Calculated properties

With GFN1-xTB (tight binding), we obtain for ordered GaP0.375As0.5Sb0.125 (space group Pm) a unit cell volume (16 atoms) of 383.7 Å³ and a volume per atom of 23.98 Å³.
Calculations on SnSiGe2 (space group P3m1) with PET-MAD-S 1.6 (machine-learned potential) yield a cell volume V (4 atoms) of 100.3 Å³ and a volume per atom of 25.08 Å³.
Calculations on PbTeO3 (space group P21/m) with PBEsol yield a unit cell volume of 170.6 Å³ and a number of formula units Z of 2.
With r2SCAN+rVV10, we obtain for Cs3Pt2Hg7 (space group I4/mmm) a unit cell volume (Z = 2) of 829.4 Å³.
With MACE-MPA-0 (machine-learned potential), we obtain for Sr2AuSbO6 (space group C2/m) a cell volume V (Z = 2) of 296.9 Å³.
Calculations on Ga2Al4N3P3 (space group P3m1) with rev-vdW-DF2 yield a cell volume V (12 atoms) of 183.8 Å³ and a volume per atom of 15.31 Å³.
Calculations on YbNi4Au (space group F-43m) with LDA (remark: doubtful) yield a unit-cell volume (24 atoms) of 302.7 Å³ and a volume per atom of 12.61 Å³.
Calculations on SrZrO3 (space group Pnma) with r2SCAN yield a unit-cell volume of 277.8 Å³ and a number of atoms in the cell of 20.
With r2SCAN, we obtain for ordered MnCuAs0.5P0.5 (space group C222) a cell volume V of 372.0 Å³ and a number of atoms in the cell of 24.
With PBE, we obtain for Ti2AlN3 (space group P63mc) a cell volume V (Z = 2) of 140.8 Å³ and a volume per atom of 11.73 Å³.
Calculations on MoRh (space group P-6m2) with PBEsol yield a conventional cell volume (Z = 1) of 28.69 Å³ and a volume per atom of 14.35 Å³.
With r2SCAN, we obtain for La3MgIr (space group P-1) a unit cell volume (10 atoms) of 313.0 Å³.